Calculated properties

Ba3Bi2RuO9 (space group P-1) was studied in HSE06, where its theoretical minimum direct band gap equals 1.33 eV and its theoretical band-gap energy (incl. SOC) equals 1.18 eV.
Within r²SCAN+rVV10 with HSE06 band edges, a substitutional P impurity at the S site in orpiment (arsenious sulfide) (space group P2_1/c) (4e (0.17, 0.1, 0.15)) is found to have a FWHM at 300 K of the luminescence from electron capture by a centre of charge 0 of 0.31 eV.
Within r²SCAN+rVV10, anti-Ruddlesden–Popper Ca4Bi2O(001) with a tetragonal Ti5Si4(001) overlayer (remark: this method failed a lab check: work of separation) is found to have a work of separation W_sep of 1.50 J/m2.
Within r2SCAN, SrAmO4 (space group Pbcm) is found to have an electron effective mass m_n* (density of states) of 3.1 m_0, an effective density of states for electrons at T = 300 K of 1.3e+20 per cm³, a ΔE to next CB (same spin) of 0.00 eV, an E_CBM(opposite spin) − E_CBM of 1.41 eV, an effective hole mass of 3.8 m_0 and a valence band DOS mass of 2.5 m_0.
C14H11NO3S (space group P-1) was studied in r²SCAN+rVV10, where its energy above the hull (EAH) equals 218 meV/atom, its cohesive energy of the solid equals 5.19 eV atom⁻¹ and its density ρ equals 1.55 g cm⁻³.
A Sn antisite on the S site in olivine-type Mg2SnS4 (8d site (0.17, 0.5, 0.24)) was studied in DD-RSH-CAM, where its (+3/+4) level relative to the valence band maximum equals 0.49 eV, its (+3/+4) level's depth below the conduction band minimum equals 3.40 eV, its (+2/+3) level relative to the valence band maximum equals 1.16 eV, its (+2/+3) level's depth below the conduction band minimum equals 2.73 eV, its (+1/+2) level relative to the valence band maximum equals 2.47 eV and its (+1/+2) level's depth below the conduction band minimum equals 1.41 eV.
Within r²SCAN+rVV10, tetragonal CdSiAs2(110) with a hexagonal TaS2(0001) overlayer is found to have a d_min (film–substrate) of 2.35 Å and an interface dipole potential step ΔV of 1.22 eV.
Within r2SCAN, V4AuGeC2 (space group P-6m2) is found to have a DOS at the Fermi level (SOC included) of 0.63 per eV per atom.
A (111) slab of bismuth platinate (Bi2Pt2O7) (space group Fd-3m) (outermost layer 3 O, subsurface O, from the bulk band edges) was studied in r2SCAN, where its surface ionization potential equals 5.88 eV.
A sheet of Hf3Te2 (space group I4/mmm) (3 layers) was studied in r²SCAN+rVV10, where its cleavage energy equals 0.48 J/m2.
Within r²SCAN+rVV10 with HSE06 band edges, Ag vacancy in CaAcAgTe3 (space group P21/m) (remark: further charges may be stable) is found to have a number of unpaired electrons in the 0 charge state of 1 and a number of unpaired electrons in the -1 charge state of 0.00.
Within r2SCAN, ScCu2Ga2 (space group P4/nmm) is found to have a reflection dip wavelength λ_dip of 520 nm and a R_min at the reflectivity dip of 44 %.
Within r2SCAN, Y2Cu3Zn14 (space group R-3m) is found to have a modulus of rigidity (G) of 57 GPa and a Young modulus of 145 GPa.
Hf2MoPt (space group P4/mmm) was studied in r2SCAN, where its modulus of rigidity (G) equals 66.4 GPa, its Young modulus equals 178 GPa, its Poisson ratio equals 0.34, its density ρ equals 14.9 g cm⁻³, its bulk modulus equals 184 GPa and its universal elastic anisotropy index equals 0.17.
Within r²SCAN+rVV10, HgZn2Te2S (space group Cmc2_1) is found to have a formation energy of -0.48 eV atom⁻¹.
NaKPdC2 (space group P3m1) was studied in sX-LDA, where its lowest zone-center optical phonon frequency (negative if imaginary) equals 68.47 cm⁻¹.
Within r²SCAN+U, Cu3ZnBeO5 (space group Pmna) is found to have a formation energy of -1.40 eV atom⁻¹.
Within HSE06, Ta6NiPt (space group Pm-3) is found to have a lowest zone-center optical phonon frequency (negative if imaginary) of 86.90 cm⁻¹.
non-crystalline Si0.51C0.21N0.15H0.13 (2.253 g/cc) was studied in r²SCAN+rVV10 (remark: a learned potential made the glass), where its κ_min (Cahill-Pohl, 300 K) equals 1.3 W/m-K, its Cahill minimum lattice thermal conductivity κ_min at high temperature equals 1.8 W/m-K, its v_L equals 8.27 km s⁻¹ and its transverse sound velocity v_t equals 5.11 km s⁻¹.
A substitutional Fe impurity at the Ni site in NiAgAl2 (space group P4/mmm) (on 1 of 8 sublattice sites) was studied in PBEsol+SOC, where its DOS near E_F (about ±0.4 eV) equals 0.315 states/eV per atom, its maximum local spin moment equals 0.913 μB and its largest orbital moment magnitude on any atom equals 0.022 μB.
Within r²SCAN with HSE06 band edges, F vacancy in CsBF4 (space group Pnma) (site 4c at 0.4 0.25 0.84, in the growth that favours it most) is found to have a defect formation energy at the valence band maximum (q = +1) of -4.97 eV, a defect formation energy at the valence band maximum (q = 0) of 2.00 eV and a defect formation energy at the valence band maximum (q = -1) of 10.92 eV.
A (103) slab of LaScGe (space group I4/mmm) (outermost layer a half layer of Sc, subsurface Ge) was studied in r2SCAN, where its isotropic surface stress f (tensile positive) equals 0.7 N/m.
Within r2SCAN, BaSi6N8 (space group Imm2) (remark: without LO-TO splitting) is found to have a highest phonon wavenumber at q = 0 (without LO–TO splitting) of 1138 cm⁻¹.
spinel nickel orthogermanate (start: HSE06) was studied in spin-polarised G0W0 from HSE06, where its HSE06+G0W0 offset of the lowest empty d level above the conduction band minimum equals 0.90 eV.